{"compound": "triclinic C8H12BiCu2I5N4", "space_group": "P-1, no. 2", "method": "r2SCAN+rVV10", "volume [Å³/atom]": 16.6}